Sc2Pd3Cu2 (C2/m, no. 12) by DFT (r2SCAN) => Cu quadrupolar coupling constant CQ (absolute value) 7.09 MHz, highest Cu NQR frequency 3.71 MHz
Sc2TiPt2In3 (Amm2) by DFT (r2SCAN) => Ti quadrupolar coupling constant CQ (absolute value) 18.4 MHz, highest Ti NQR frequency 3.90 MHz
RbCuCrF6 (C2) by r2SCAN+U => Cr quadrupolar coupling constant CQ (absolute value) 12.3 MHz, highest Cr NQR frequency 6.23 MHz
Li2Mn(SO4)2·2H2O (P21/c, no. 14) by r2SCAN+U+rVV10 => Mn quadrupolar coupling constant CQ (absolute value) 15.0 MHz, highest Mn NQR frequency 4.00 MHz, EFG Vzz (S) -1.45 ×10²¹ V/m², S-site field-gradient asymmetry parameter 0.55, S quadrupolar coupling constant CQ (absolute value) 2.44 MHz, highest S NQR frequency 1.28 MHz
V2CrIrN (P4/mmm) by DFT (r2SCAN) => Cr quadrupolar coupling constant CQ (absolute value) 13.1 MHz, highest Cr NQR frequency 6.76 MHz, EFG Vzz (N) 0.81 ×10²¹ V/m², N-site field-gradient asymmetry parameter 0.26, N quadrupolar coupling constant CQ (absolute value) 0.403 MHz, highest N NQR frequency 0.329 MHz
Sr4ZnGa2 (I4/mmm, no. 139) by DFT (r2SCAN) => Zn quadrupolar coupling constant CQ (absolute value) 6.71 MHz, highest Zn NQR frequency 2.01 MHz, EFG Vzz (Ga) -4.86 ×10²¹ V/m², Ga-site field-gradient asymmetry parameter 0.72, Ga quadrupolar coupling constant CQ (absolute value) 20.1 MHz, highest Ga NQR frequency 10.9 MHz
Y6PdAl2 (P42/mnm, no. 136) by DFT (r2SCAN) => Al quadrupolar coupling constant CQ (absolute value) 2.24 MHz, highest Al NQR frequency 0.653 MHz
CuCrHfS4 (Imma, no. 74) by DFT (r2SCAN) => Cr quadrupolar coupling constant CQ (absolute value) 4.18 MHz, highest Cr NQR frequency 2.27 MHz, EFG Vzz (Hf) 3.65 ×10²¹ V/m², Hf-site field-gradient asymmetry parameter 0.21, Hf quadrupolar coupling constant CQ (absolute value) 297 MHz, highest Hf NQR frequency 63.4 MHz
NaLa2SbO6 (R-3, no. 148) by DFT (r2SCAN) => La quadrupolar coupling constant CQ (absolute value) 89.0 MHz, highest La NQR frequency 19.1 MHz, EFG Vzz (Sb) -0.165 ×10²¹ V/m², Sb-site field-gradient asymmetry parameter 0.00, Sb quadrupolar coupling constant CQ (absolute value) 2.16 MHz, highest Sb NQR frequency 0.649 MHz
MnNi2Pt8 (C2/m, no. 12) by DFT (r2SCAN) => Ni quadrupolar coupling constant CQ (absolute value) 17.1 MHz, highest Ni NQR frequency 8.61 MHz
MgH2F6 (C2/c, no. 15) by DFT (r2SCAN) => H quadrupolar coupling constant CQ (absolute value) 0.118 MHz, highest H NQR frequency 0.089 MHz
Sr2CaTeO6 (R-3, no. 148) by DFT (r2SCAN) => Ca quadrupolar coupling constant CQ (absolute value) 1.22 MHz, highest Ca NQR frequency 0.261 MHz, EFG Vzz (Te) 0.123 ×10²¹ V/m², Te-site field-gradient asymmetry parameter 0.00, EFG Vzz (O) 9.66 ×10²¹ V/m², O-site field-gradient asymmetry parameter 0.16
RuHCl5 (C2/c, no. 15) by r2SCAN+rVV10 => H quadrupolar coupling constant CQ (absolute value) 0.040 MHz, highest H NQR frequency 0.032 MHz
CaMgPt2Ga (I-4m2) by DFT (r2SCAN) => Mg quadrupolar coupling constant CQ (absolute value) 0.973 MHz, highest Mg NQR frequency 0.292 MHz, EFG Vzz (Ga) 1.11 ×10²¹ V/m², Ga-site field-gradient asymmetry parameter 0.00, Ga quadrupolar coupling constant CQ (absolute value) 4.59 MHz, highest Ga NQR frequency 2.29 MHz
BaMnSn2Se4 (Cmcm, no. 63) by r2SCAN+rVV10 => Mn quadrupolar coupling constant CQ (absolute value) 4.20 MHz, highest Mn NQR frequency 1.23 MHz, EFG Vzz (Sn) 2.95 ×10²¹ V/m², Sn-site field-gradient asymmetry parameter 0.29
MoNi14Cu (P4/mmm) by DFT (r2SCAN) => Cu quadrupolar coupling constant CQ (absolute value) 1.38 MHz, highest Cu NQR frequency 0.690 MHz
Cs2VTe3 (Cmcm) by r2SCAN+rVV10 => V quadrupolar coupling constant CQ (absolute value) 9.62 MHz, highest V NQR frequency 2.06 MHz
Ba2Ti2Fe2As4O (I4/mmm, no. 139) by DFT (r2SCAN) => O quadrupolar coupling constant CQ (absolute value) 0.401 MHz, highest O NQR frequency 0.120 MHz
Hf2AuAl2 (P4/mbm, no. 127) by DFT (r2SCAN) => Al quadrupolar coupling constant CQ (absolute value) 5.25 MHz, highest Al NQR frequency 1.57 MHz
MgZrPd2Sb2 (I-42d, no. 122) by DFT (r2SCAN) => Zr quadrupolar coupling constant CQ (absolute value) 0.445 MHz, highest Zr NQR frequency 0.133 MHz, EFG Vzz (Sb) -7.88 ×10²¹ V/m², Sb-site field-gradient asymmetry parameter 0.78, Sb quadrupolar coupling constant CQ (absolute value) 104 MHz, highest Sb NQR frequency 28.4 MHz
Ba2Pd6AlSn (C2/m, no. 12) by DFT (r2SCAN) => Al quadrupolar coupling constant CQ (absolute value) 16.2 MHz, highest Al NQR frequency 4.87 MHz, EFG Vzz (Sn) -19.1 ×10²¹ V/m², Sn-site field-gradient asymmetry parameter 0.23
FrAgMgS2 (Cmme, no. 67) by r2SCAN+rVV10 => Mg quadrupolar coupling constant CQ (absolute value) 4.41 MHz, highest Mg NQR frequency 1.28 MHz, EFG Vzz (S) 5.16 ×10²¹ V/m², S-site field-gradient asymmetry parameter 0.23, S quadrupolar coupling constant CQ (absolute value) 8.65 MHz, highest S NQR frequency 4.36 MHz
NdZnSbO (P4/nmm, no. 129) by DFT (r2SCAN) => Sb quadrupolar coupling constant CQ (absolute value) 54.3 MHz, highest Sb NQR frequency 16.3 MHz
CaPdPtAl5 (Imm2, no. 44) by DFT (r2SCAN) => Pd quadrupolar coupling constant CQ (absolute value) 24.2 MHz, highest Pd NQR frequency 6.48 MHz
KMgInCl6 (P-31c, no. 163) by r2SCAN+rVV10 => Mg quadrupolar coupling constant CQ (absolute value) 0.108 MHz, highest Mg NQR frequency 0.032 MHz, EFG Vzz (In) 0.30 ×10²¹ V/m², In-site field-gradient asymmetry parameter 0.00, In quadrupolar coupling constant CQ (absolute value) 5.68 MHz, highest In NQR frequency 0.947 MHz
LaScIn6 (P4/mmm, no. 123) by DFT (r2SCAN) => Sc quadrupolar coupling constant CQ (absolute value) 6.05 MHz, highest Sc NQR frequency 1.30 MHz
Sr2PdZn4Ge3 (P-4m2, no. 115) by DFT (r2SCAN) => Pd quadrupolar coupling constant CQ (absolute value) 128 MHz, highest Pd NQR frequency 38.3 MHz
SrAu6In2Al2 (C2/m) by DFT (r2SCAN) => In quadrupolar coupling constant CQ (absolute value) 154 MHz, highest In NQR frequency 25.7 MHz, EFG Vzz (Al) -0.56 ×10²¹ V/m², Al-site field-gradient asymmetry parameter 0.97, Al quadrupolar coupling constant CQ (absolute value) 1.99 MHz, highest Al NQR frequency 0.529 MHz
MgPdZn2Ga (Cmcm, no. 63) by DFT (r2SCAN) => Pd quadrupolar coupling constant CQ (absolute value) 43.1 MHz, highest Pd NQR frequency 12.8 MHz, EFG Vzz (Zn) 5.63 ×10²¹ V/m², Zn-site field-gradient asymmetry parameter 0.19, Zn quadrupolar coupling constant CQ (absolute value) 16.6 MHz, highest Zn NQR frequency 4.95 MHz
CoVO3 (P-1) by r2SCAN+U => V quadrupolar coupling constant CQ (absolute value) 5.15 MHz, highest V NQR frequency 1.07 MHz
GdCo2B2C (I4/mmm, no. 139) by DFT (r2SCAN) => Co quadrupolar coupling constant CQ (absolute value) 51.2 MHz, highest Co NQR frequency 11.0 MHz, EFG Vzz (B) -1.07 ×10²¹ V/m², B-site field-gradient asymmetry parameter 0.00, B quadrupolar coupling constant CQ (absolute value) 1.05 MHz, highest B NQR frequency 0.525 MHz
MnCoB (Fmmm, no. 69) by DFT (r2SCAN) => Co quadrupolar coupling constant CQ (absolute value) 11.9 MHz, highest Co NQR frequency 2.46 MHz, EFG Vzz (B) 0.83 ×10²¹ V/m², B-site field-gradient asymmetry parameter 0.48, B quadrupolar coupling constant CQ (absolute value) 0.819 MHz, highest B NQR frequency 0.425 MHz